First-principles data

With DFT-PBEsol, we obtain for CuGePS [R3m] a unit cell volume (hexagonal axes, Z = 3) of 220.8 Å³.
With r2SCAN+rVV10, we obtain for the Mo-Co-Rh-Cu compound Mo₂Co₃RhCu₂ [C222] a unit cell volume of 192.9 Å³, a number of atoms in the cell of 16 and a volume per atom of 12.06 Å³.
Calculations on the Y-Ru-Ga compound YRuGa [P-6m2] with r2SCAN+SOC yield a unit cell volume of 58.48 Å³ and a number of atoms in the cell of 3.
Calculations on Ga₂In₂AlP₃As₂ [Cm] with PET-OMat-S (machine-learned potential) yield a unit cell volume of 480.9 Å³ and a number of formula units Z of 2.
With DFT (r2SCAN), we obtain for Cs2TlF5 [P4/mmm] a unit cell volume of 195.0 Å³, a number of formula units Z of 1 and a volume per atom of 24.38 Å³.
With DFT (r2SCAN), we obtain for MgCdSe2 [P4/mmm] a unit cell volume of 87.66 Å³ and a number of formula units Z of 1.
With AM05, we obtain for Cu₄SrCTe [R3m] a unit cell volume (hexagonal axes) of 342.0 Å³ and a number of atoms in the cell of 21.
With PET-OMAD-S (machine-learned potential), we obtain for Al2B4As3PSb2 [Cm] a unit cell volume (24 atoms) of 424.5 Å³ and a volume per atom of 17.69 Å³.
With PET-OMat-S (machine-learned potential), we obtain for LiNbO3-type manganese titanate (remark: not the ground state) a unit cell volume (hexagonal axes) of 334.2 Å³ and a number of atoms in the cell of 30.
With DFT (LDA), we obtain for WCo₃Si₄ (tungsten cobalt silicide) [R3] a unit cell volume (hexagonal axes) of 278.7 Å³ and a number of atoms in the cell of 24.
With DFT (r2SCAN), we obtain for the Pt-In-Ga compound PtInGa [F-43m] a unit cell volume (12 atoms) of 237.8 Å³ and a volume per atom of 19.82 Å³.
With DFT (r2SCAN), we obtain for the Ti-Cu-Al compound TiCu₂Al₃ [Pm] a unit cell volume of 84.99 Å³, a number of atoms in the cell of 6 and a volume per atom of 14.17 Å³.